First-principles data

Q: What does DFT (r2SCAN) give for Y3Ni7Si2 (R-3m)?
A: The E_hull is 48 meV atom⁻¹, the E_coh per atom is 5.08 eV/atom, the D(EF) is 0.71 per eV per atom, the band-structure Sommerfeld coefficient γ_band is 20.0 mJ/(mol K²) and the D_calc is 7.02 g/cc.

Task: estimate the DFT (r2SCAN) result for Ca3Pt4Cd8 (Fm-3m).
Answer: E_hull 9 meV atom⁻¹, E_coh per atom 3.07 eV/atom, D(EF) 0.45 per eV per atom, band-structure Sommerfeld coefficient γ_band 15.9 mJ/(mol K²), D_calc 9.62 g/cc and DFT+SOC formation energy -0.546 eV/atom

Task: estimate the DFT (r2SCAN) result for Cr2MnAl (Immm).
Answer: E_hull 45 meV atom⁻¹, E_coh per atom 3.57 eV/atom, D(EF) 0.67 per eV per atom, band-structure Sommerfeld coefficient γ_band 6.36 mJ/(mol K²) and D_calc 5.55 g/cc

Task: estimate the DFT (r2SCAN) result for Ba3Rh2O7 (I4/mmm).
Answer: E_hull 50 meV atom⁻¹, E_coh per atom 5.07 eV/atom, D(EF) 0.48 per eV per atom, band-structure Sommerfeld coefficient γ_band 13.6 mJ/(mol K²) and D_calc 7.05 g/cc

Q: What does DFT (r2SCAN) give for TiMo (Imma)?
A: The E_hull is 6 meV atom⁻¹, the E_coh per atom is 5.27 eV/atom, the D(EF) is 1.11 per eV per atom, the band-structure Sommerfeld coefficient γ_band is 5.24 mJ/(mol K²) and the D_calc is 7.48 g/cc.

Task: estimate the DFT (r2SCAN) result for La6Co2In (Immm).
Answer: E_hull 43 meV atom⁻¹, E_coh per atom 4.11 eV/atom, D(EF) 1.03 per eV per atom, band-structure Sommerfeld coefficient γ_band 21.96 mJ/(mol K²) and D_calc 6.75 g/cc

Task: estimate the DFT (r2SCAN) result for YTiGa (P4/nmm).
Answer: E_hull 17 meV atom⁻¹, E_coh per atom 4.38 eV/atom, D(EF) 0.61 per eV per atom, band-structure Sommerfeld coefficient γ_band 4.32 mJ/(mol K²) and D_calc 5.24 g/cc

Q: What does DFT (r2SCAN) give for La4W3N10 (I4/mmm)?
A: The E_hull is 63 meV atom⁻¹, the E_coh per atom is 6.38 eV/atom, the D(EF) is 0.18 per eV per atom, the band-structure Sommerfeld coefficient γ_band is 7.3 mJ/(mol K²), the D_calc is 9.06 g/cc and the DFT+SOC formation energy is -1.227 eV/atom.

Q: What does DFT (r2SCAN) give for Ag6Zn3Al (P21/m)?
A: The E_hull is 28 meV atom⁻¹, the E_coh per atom is 2.55 eV/atom, the D(EF) is 0.25 per eV per atom, the band-structure Sommerfeld coefficient γ_band is 5.8 mJ/(mol K²) and the D_calc is 9.02 g/cc.

Q: What does DFT (r2SCAN) give for Pd5CuSb (P4/mmm)?
A: The E_hull is 59 meV atom⁻¹, the E_coh per atom is 4.08 eV/atom, the D(EF) is 0.52 per eV per atom, the band-structure Sommerfeld coefficient γ_band is 8.54 mJ/(mol K²), the D_calc is 10.46 g/cc and the DFT+SOC formation energy is -0.228 eV/atom.

Q: What does DFT (r2SCAN) give for HfTiMoCo (F-43m)?
A: The E_hull is 128 meV atom⁻¹, the E_coh per atom is 5.49 eV/atom, the D(EF) is 0.68 per eV per atom, the band-structure Sommerfeld coefficient γ_band is 6.40 mJ/(mol K²), the D_calc is 10.18 g/cc and the DFT+SOC formation energy is -0.148 eV/atom.

Q: What does DFT (r2SCAN) give for Ce8C4O3 (C2/m)?
A: The E_hull is 20 meV atom⁻¹, the E_coh per atom is 6.15 eV/atom, the D(EF) is 0.96 per eV per atom, the band-structure Sommerfeld coefficient γ_band is 33.9 mJ/(mol K²) and the D_calc is 7.49 g/cc.

Task: estimate the DFT (r2SCAN) result for Mg4Pt15Sn (P4/mmm).
Answer: E_hull 2 meV atom⁻¹, E_coh per atom 5.35 eV/atom, D(EF) 0.82 per eV per atom, band-structure Sommerfeld coefficient γ_band 38.8 mJ/(mol K²), D_calc 16.96 g/cc and DFT+SOC formation energy -0.547 eV/atom

Task: estimate the DFT (r2SCAN) result for Mg3NiSi3 (C2/m).
Answer: E_hull 59 meV atom⁻¹, E_coh per atom 3.62 eV/atom, D(EF) 0.29 per eV per atom, band-structure Sommerfeld coefficient γ_band 4.83 mJ/(mol K²) and D_calc 3.09 g/cc

Q: What does DFT (r2SCAN) give for Y3NiRh (P21/m)?
A: The E_hull is 37 meV atom⁻¹, the E_coh per atom is 5.00 eV/atom, the D(EF) is 0.70 per eV per atom, the band-structure Sommerfeld coefficient γ_band is 8.25 mJ/(mol K²) and the D_calc is 6.18 g/cc.

Task: estimate the DFT (r2SCAN) result for Ca2Zn3Ga4Ge (P-4m2).
Answer: E_hull 52 meV atom⁻¹, E_coh per atom 2.76 eV/atom, D(EF) 0.22 per eV per atom, band-structure Sommerfeld coefficient γ_band 5.1 mJ/(mol K²) and D_calc 5.47 g/cc

Q: What does DFT (r2SCAN) give for Ag2InAl (Pmm2)?
A: The E_hull is 78 meV atom⁻¹, the E_coh per atom is 2.91 eV/atom, the D(EF) is 0.25 per eV per atom, the band-structure Sommerfeld coefficient γ_band is 2.40 mJ/(mol K²) and the D_calc is 8.04 g/cc.

Q: What does DFT (r2SCAN) give for scandium(II) oxide (ScO) (P63/mmc)?
A: The E_hull is 83 meV atom⁻¹, the E_coh per atom is 6.57 eV/atom, the D(EF) is 0.30 per eV per atom, the band-structure Sommerfeld coefficient γ_band is 1.40 mJ/(mol K²) and the D_calc is 4.58 g/cc.

Task: estimate the DFT (r2SCAN) result for Ru2VGa (Fm-3m).
Answer: E_hull 0.0 meV atom⁻¹, E_coh per atom 5.58 eV/atom, D(EF) 0.13 per eV per atom, band-structure Sommerfeld coefficient γ_band 1.24 mJ/(mol K²) and D_calc 10.06 g/cc

Task: estimate the DFT (r2SCAN) result for ScAgAu2Ga2 (P-3m1).
Answer: E_hull 31 meV atom⁻¹, E_coh per atom 3.70 eV/atom, D(EF) 0.49 per eV per atom, band-structure Sommerfeld coefficient γ_band 6.96 mJ/(mol K²), D_calc 10.74 g/cc and DFT+SOC formation energy -0.476 eV/atom

Task: estimate the r2SCAN+rVV10 result for Y5SiBi4 (I4/m).
Answer: E_hull 86 meV atom⁻¹, E_coh per atom 4.68 eV/atom, D(EF) 0.26 per eV per atom, band-structure Sommerfeld coefficient γ_band 6.2 mJ/(mol K²), D_calc 7.28 g/cc and DFT+SOC formation energy -1.013 eV/atom

Experiment gives MnBi (P63/mmc) a density of 9.013 g/cm³ (low-temperature phase (LTP), calculated from unit cell) and a formation enthalpy of -20.1 kJ/mol (NiAs type, 298 K).
Q: What does DFT (r2SCAN) give for low-temperature phase manganese bismuthide (MnBi) (P63/mmc)?
A: The E_hull is 0.0 meV atom⁻¹, the E_coh per atom is 2.80 eV/atom, the D(EF) is 0.38 per eV per atom, the band-structure Sommerfeld coefficient γ_band is 1.76 mJ/(mol K²), the D_calc is 9.01 g/cc and the DFT+SOC formation energy is -0.016 eV/atom.

Q: What does DFT (r2SCAN) give for MgPtAu2 (P4/mmm)?
A: The E_hull is 0.0 meV atom⁻¹, the E_coh per atom is 4.08 eV/atom, the D(EF) is 0.17 per eV per atom, the band-structure Sommerfeld coefficient γ_band is 1.60 mJ/(mol K²), the D_calc is 15.56 g/cc and the DFT+SOC formation energy is -0.520 eV/atom.

Q: What does DFT (r2SCAN) give for ZrMn6Sn4Ge2 (P6/mmm)?
A: The E_hull is 34 meV atom⁻¹, the E_coh per atom is 3.72 eV/atom, the D(EF) is 0.80 per eV per atom, the band-structure Sommerfeld coefficient γ_band is 24.4 mJ/(mol K²), the D_calc is 7.71 g/cc and the DFT+SOC formation energy is -0.196 eV/atom.